{"formula": "Th3Pt4", "sg": "R-3", "xc": "r²SCAN", "main component V_zz of the EFG tensor at Th [×10²¹ V/m²]": 13.2, "absolute value of eQV_zz/h at the thorium nucleus [MHz]": 994, "position of the highest-frequency peak in the thorium NQR spectrum [MHz]": 279}
{"formula": "NaTlIBr", "sg": "R3m", "xc": "r²SCAN+rVV10", "main component V_zz of the EFG tensor at I [×10²¹ V/m²]": 7.21, "(V_xx − V_yy)/V_zz at the I site": 0.00, "absolute value of eQV_zz/h at the iodine nucleus [MHz]": 120, "position of the highest-frequency peak in the iodine NQR spectrum [MHz]": 36.0, "main component V_zz of the EFG tensor at Br [×10²¹ V/m²]": 0.38, "(V_xx − V_yy)/V_zz at the Br site": 0.00}
{"formula": "Sc2FeRu4RhB2", "sg": "P4/mbm", "xc": "r²SCAN", "main component V_zz of the EFG tensor at B [×10²¹ V/m²]": 0.46, "(V_xx − V_yy)/V_zz at the B site": 0.27, "absolute value of eQV_zz/h at the boron nucleus [MHz]": 0.450, "position of the highest-frequency peak in the boron NQR spectrum [MHz]": 0.227}
{"formula": "MnAu2Zn8", "sg": "Immm", "xc": "r²SCAN", "main component V_zz of the EFG tensor at Mn [×10²¹ V/m²]": -2.28, "(V_xx − V_yy)/V_zz at the Mn site": 0.98, "absolute value of eQV_zz/h at the manganese nucleus [MHz]": 18.2, "position of the highest-frequency peak in the manganese NQR spectrum [MHz]": 4.82}
{"formula": "Zr2Rh2Al", "sg": "Immm", "xc": "r²SCAN", "main component V_zz of the EFG tensor at Zr [×10²¹ V/m²]": -1.44, "(V_xx − V_yy)/V_zz at the Zr site": 0.36, "absolute value of eQV_zz/h at the zirconium nucleus [MHz]": 6.11, "position of the highest-frequency peak in the zirconium NQR spectrum [MHz]": 1.79, "main component V_zz of the EFG tensor at Rh [×10²¹ V/m²]": 11.5, "(V_xx − V_yy)/V_zz at the Rh site": 0.57}
{"formula": "K5Zr2F13", "sg": "C2/m", "xc": "r²SCAN", "main component V_zz of the EFG tensor at Zr [×10²¹ V/m²]": -4.70, "(V_xx − V_yy)/V_zz at the Zr site": 0.98, "absolute value of eQV_zz/h at the zirconium nucleus [MHz]": 20.0, "position of the highest-frequency peak in the zirconium NQR spectrum [MHz]": 5.31}
{"formula": "Li4BeN2", "sg": "R-3m", "xc": "r²SCAN", "main component V_zz of the EFG tensor at Be [×10²¹ V/m²]": -1.73, "(V_xx − V_yy)/V_zz at the Be site": 0.00, "absolute value of eQV_zz/h at the beryllium nucleus [MHz]": 2.22, "position of the highest-frequency peak in the beryllium NQR spectrum [MHz]": 1.11, "main component V_zz of the EFG tensor at N [×10²¹ V/m²]": -0.98, "(V_xx − V_yy)/V_zz at the N site": 0.00}
{"formula": "NiCu6Au12", "sg": "R-3", "xc": "r²SCAN", "main component V_zz of the EFG tensor at Cu [×10²¹ V/m²]": 0.58, "(V_xx − V_yy)/V_zz at the Cu site": 0.81, "absolute value of eQV_zz/h at the copper nucleus [MHz]": 3.10, "position of the highest-frequency peak in the copper NQR spectrum [MHz]": 1.71}
{"formula": "CsOsO3N", "sg": "Pnma", "xc": "r²SCAN", "main component V_zz of the EFG tensor at Cs [×10²¹ V/m²]": -4.68, "(V_xx − V_yy)/V_zz at the Cs site": 0.14, "absolute value of eQV_zz/h at the cesium nucleus [MHz]": 0.389, "position of the highest-frequency peak in the cesium NQR spectrum [MHz]": 0.083, "main component V_zz of the EFG tensor at N [×10²¹ V/m²]": -2.96, "(V_xx − V_yy)/V_zz at the N site": 0.13}
{"formula": "Sr2Pt3GaSi4", "sg": "P-4m2", "xc": "r²SCAN", "main component V_zz of the EFG tensor at Sr [×10²¹ V/m²]": 2.77, "(V_xx − V_yy)/V_zz at the Sr site": 0.80, "absolute value of eQV_zz/h at the strontium nucleus [MHz]": 20.4, "position of the highest-frequency peak in the strontium NQR spectrum [MHz]": 3.22, "main component V_zz of the EFG tensor at Ga [×10²¹ V/m²]": -6.72, "(V_xx − V_yy)/V_zz at the Ga site": 0.00}
{"formula": "AgSi23", "sg": "Pm-3n", "xc": "r²SCAN", "main component V_zz of the EFG tensor at Ag [×10²¹ V/m²]": 0.00}
{"formula": "FePd5Zn4", "sg": "P4/mmm", "xc": "r²SCAN", "main component V_zz of the EFG tensor at Fe [×10²¹ V/m²]": -0.49, "(V_xx − V_yy)/V_zz at the Fe site": 0.00}
{"formula": "Pt2CuB2", "sg": "I4/mmm", "xc": "r²SCAN", "main component V_zz of the EFG tensor at Cu [×10²¹ V/m²]": 3.25, "(V_xx − V_yy)/V_zz at the Cu site": 0.00, "absolute value of eQV_zz/h at the copper nucleus [MHz]": 17.3, "position of the highest-frequency peak in the copper NQR spectrum [MHz]": 8.63, "main component V_zz of the EFG tensor at B [×10²¹ V/m²]": -0.92, "(V_xx − V_yy)/V_zz at the B site": 0.00}
{"formula": "Bi2Nb3Se6", "sg": "P63/mcm", "xc": "r²SCAN+rVV10", "main component V_zz of the EFG tensor at Bi [×10²¹ V/m²]": 64.8, "(V_xx − V_yy)/V_zz at the Bi site": 0.00, "absolute value of eQV_zz/h at the bismuth nucleus [MHz]": 661, "position of the highest-frequency peak in the bismuth NQR spectrum [MHz]": 110, "main component V_zz of the EFG tensor at Nb [×10²¹ V/m²]": -5.61, "(V_xx − V_yy)/V_zz at the Nb site": 0.25}
{"formula": "K6TeBr4", "sg": "Cmcm", "xc": "r²SCAN+rVV10", "main component V_zz of the EFG tensor at Te [×10²¹ V/m²]": -11.5, "(V_xx − V_yy)/V_zz at the Te site": 0.37}
{"formula": "YMg2Ga4", "sg": "C2/c", "xc": "r²SCAN", "main component V_zz of the EFG tensor at Y [×10²¹ V/m²]": -2.18, "(V_xx − V_yy)/V_zz at the Y site": 0.58, "main component V_zz of the EFG tensor at Mg [×10²¹ V/m²]": 1.18, "(V_xx − V_yy)/V_zz at the Mg site": 0.14, "absolute value of eQV_zz/h at the magnesium nucleus [MHz]": 5.69, "position of the highest-frequency peak in the magnesium NQR spectrum [MHz]": 1.70}